{"formula": "AgInSeS", "sg": "Cc, #9", "case": "electrons as charge carriers", "xc": "HSE06 + spin-orbit coupling", "(S²σ/τ)_max at room temperature [×10¹⁰ W/(m K² s)]": 1.4, "(S²σ/τ)_max at T = 600 K [×10¹⁰ W/(m K² s)]": 3.9, "(S²σ/τ)_max at T = 900 K [×10¹⁰ W/(m K² s)]": 7.1}
{"formula": "Cu₂ZnO₄", "sg": "I4₁/amd, #141", "case": "p-type conduction", "xc": "r²SCAN + spin-orbit coupling", "remark": "The undoped crystal's own electrons and holes change the coefficient by 10 μV/K or more up to 10¹⁹ per cm³ at 600 K and up to 10²⁰ at 900 K, and the second set's often at heavier doping and lower temperature too. Those values, of which some even have their sign reversed, hang on the gap, and on giving electrons and holes the same relaxation time. r2SCAN usually makes a gap too narrow. HSE06 gives these bands a gap of 2.26 eV", "thermoelectric power (TEP) at 900 K with doping of 1e+18 per cubic centimetre [uV/K]": -179, "thermoelectric power (TEP) at 900 K with doping of 1e+19 per cubic centimetre [uV/K]": -130, "thermoelectric power (TEP) at 900 K with doping of 1e+20 per cubic centimetre [uV/K]": 262, "thermoelectric power (TEP) at 900 K with doping of 1e+21 per cubic centimetre [uV/K]": 290}
{"formula": "Mg₂Al₂Se₅", "sg": "P-3m1, #164", "xc": "r²SCAN+rVV10", "elastic shear modulus [GPa]": 22, "Young's modulus of elasticity [GPa]": 57}
{"formula": "Ag₂InBS₄", "sg": "I-4, #82", "xc": "r²SCAN + spin-orbit coupling", "undoped Seebeck coefficient α at 900 K (scattering rate ∝ DOS) [uV/K]": -783}
{"formula": "SrCaMgSbP", "sg": "Cmc2₁, #36", "case": "at T = 300 K", "xc": "r²SCAN+rVV10", "lattice thermal conductivity [W/m·K]": 3.1, "isotope-pure lattice thermal conductivity (LTC) [W/m·K]": 3.1, "phonon thermal conductivity κ_ph in grains of size 100 nm [W/m·K]": 2.0, "lattice thermal diffusivity [mm²/s]": 2.3, "isochoric heat capacity per unit volume [MJ/(m³ K)]": 1.37, "heat-capacity-weighted anharmonic phonon linewidth as a percentage of frequency": 1.3}
{"formula": "K₄CdV₅O₁₅Cl", "sg": "P4, #75", "xc": "r²SCAN", "electron occupation of the 3p subshell per potassium atom": 6.0, "band center ε_3p − E_VBM of occupied K states [eV]": -11.11, "electron occupation of the 4d subshell per cadmium atom": 10, "band center ε_4d − E_VBM of occupied Cd states [eV]": -5.85, "electron occupation of the 3d subshell per vanadium atom": 2.9, "band center ε_3d − E_VBM of occupied V states [eV]": -3.07}
{"formula": "BaAuAs", "sg": "P6₃/mmc, #194", "case": "p-type conduction", "xc": "r²SCAN + spin-orbit coupling", "remark": "The undoped crystal's own electrons and holes change the coefficient by 10 μV/K or more up to 10²⁰ per cm³ at 300 K, up to 10²⁰ at 600 K and up to 10²⁰ at 900 K, and the second set's often at heavier doping and lower temperature too. Those values, of which some even have their sign reversed, hang on the overlap, and on giving electrons and holes the same relaxation time. r2SCAN can close a real gap", "thermoelectric power (TEP) at 900 K with doping of 1e+18 per cubic centimetre [uV/K]": -24, "thermoelectric power (TEP) at 900 K with doping of 1e+19 per cubic centimetre [uV/K]": -22, "thermoelectric power (TEP) at 900 K with doping of 1e+20 per cubic centimetre [uV/K]": 5, "thermoelectric power (TEP) at 900 K with doping of 1e+21 per cubic centimetre [uV/K]": 59}
{"formula": "ordered Mg₀.₂₅Hg₀.₂₅Zn₀.₅Se", "sg": "I-42m, #121", "case": "Li_{Mg}, at the allowed chemical potentials that minimize its formation energy", "xc": "r²SCAN+rVV10 with HSE06 band edges", "formation energy with the Fermi level at midgap [eV]": 0.13}
{"formula": "YScIn2N4", "sg": "P2/m", "xc": "GGA-PBEsol", "minimum optical phonon frequency ω_min at the Γ point (imaginary modes negative) [cm-1]": 106.0, "one-third of the trace of the high-frequency dielectric tensor": 9.073, "lattice thermal conductivity at room temperature, averaged over x, y and z [W/m·K]": 7.483, "lattice thermal conductivity (κ_xx + κ_yy + κ_zz)/3 at room temperature with one isotope per element [W/m·K]": 7.486, "static refractive index n(0) averaged over directions": 3.012}
{"formula": "TaVGa", "sg": "Imma", "case": "-1% biaxial strain in the (100) plane", "xc": "r²SCAN", "V/N [Å³/atom]": 14.9}
{"formula": "Y₂MoTe₃O₁₂", "sg": "Pnma, #62", "xc": "r²SCAN + spin-orbit coupling", "spin-splitting energy ΔE (VB) [meV]": 0.00, "valence-band spin-splitting coefficient α [eV Å]": 0.00, "spin-orbit-induced spin splitting in the conduction band [meV]": 0.00, "conduction-band spin-splitting constant α [eV Å]": 0.00}
{"formula": "NaPSe₂", "sg": "R-3m, #166", "xc": "rMGGAC", "m_e* [m_0]": 0.20}